r2SCAN predicts that Fe2MnAl [P4/mmm] has a site moments (Fe) of 2.64 μB, a site moments (Mn) of 3.10 μB and a site moments (Al) of -0.15 μB. r2SCAN with HSE06 band edges predicts that F substituting for S in ZnS [P3m1] (site 1a at 0 0 0.34, in the growth that favours it most) has a formation energy with Fermi level in mid gap of 0.98 eV. r2SCAN predicts that Ba2Ru2Si2C [C2/m] has a quadrupole coupling size (Ru) of 41.6 MHz, a highest NQR line (Ru) of 11.2 MHz, a field gradient Vzz (Si) of 2.90 ×10²¹ V/m², a field gradient's asymmetry (Si) of 0.75, a field gradient Vzz (C) of -3.63 ×10²¹ V/m² and a field gradient's asymmetry (C) of 0.19. HSE06+D3(BJ) predicts that LuClI2 [P21/m] has a formation energy of -2.06 eV per atom. r2SCAN+rVV10 with HSE06 band edges predicts that the B2 VTc(100)/cubic Ge(100) interface (remark: this method failed a lab check: a barrier's change between two metals on one substrate) has an electron barrier of 0.76 eV and a hole barrier of -0.09 eV. r2SCAN predicts that V8Mn [I4/mmm] has a magnetic moment of 0.12 μB per atom. HSE06 + SOC predicts that LaCoC2 [Cc] has a undoped conductivity over relaxation time (300 K) of 0.014 ×10¹⁸ per Ω m s, a undoped conductivity over relaxation time (600 K) of 0.66 ×10¹⁸ per Ω m s and a undoped conductivity over relaxation time (900 K) of 2.8 ×10¹⁸ per Ω m s. r2SCAN gives Ce3AgS6 [Cmc2_1] a nearest neighbours (Ag–S) of 2.50 Å and a nearest neighbours (Ce–S) of 2.73 Å. r2SCAN gives LaAg2(001) surface [Imma] (terminated by La over 2 Ag) a tensile surface stress averaged over directions of 0.5 N/m. the study of a defect (r2SCAN, against HSE06's band edges) gives H at an interstitial site in SrSi3O7 [P2_1] a defect's formation energy in mid-gap, under the growth that favours it of 0.57 eV. r2SCAN gives Rb3BP2 [C2/c] a lattice thermal conductivity along a at 300 K by the Boltzmann equation in r2SCAN of 0.71 W/(m K), a lattice thermal conductivity along b at 300 K by the Boltzmann equation in r2SCAN of 0.47 W/(m K), a lattice thermal conductivity along c at 300 K by the Boltzmann equation in r2SCAN of 0.71 W/(m K), a free path beyond which half of the heat is carried at 300 K by the Boltzmann equation in r2SCAN of 13.9 nm, a mean lattice thermal conductivity with one isotope of each element at 300 K by the Boltzmann equation in r2SCAN of 0.61 W/(m K) and a share of the heat-carrying phonons' scattering that is by four-phonon collisions at 300 K by the Boltzmann equation in r2SCAN of 16.6 %. r2SCAN gives Y5Pt2Ge5 [C2/m] a mean interband ε2 from 800 to 2500 nm of 32. PET-OMat-S (machine-learned potential) gives CrPd2Ag [P4/mmm] a bulk modulus of 125 GPa. r2SCAN gives YNiP(0001) surface [P6_3/mmc] (no spin) a surface energy of 1.95 J/m². r2SCAN predicts that Ga5Al2 [C2/c] has a plasma frequency of 8.53 eV, a rms Fermi velocity of 11.6 ×10⁵ m/s, a resistivity times mean free path of 8.43 ×10⁻¹⁶ Ω m², a lowest plasma frequency of 7.41 eV, a highest plasma frequency of 9.32 eV and a resistivity times mean free path along best axis of 7.24 ×10⁻¹⁶ Ω m². r2SCAN predicts that Heusler TbPd2Sn has a states at the Fermi level per eV per atom of its element (Tb 5d) of 0.56, a states at the Fermi level per eV per atom of its element (Pd 4d) of 0.30, a states at the Fermi level per eV per atom of its element (Sn 5s) of 0.031 and a states at the Fermi level per eV per atom of its element (Sn 5p) of 0.59.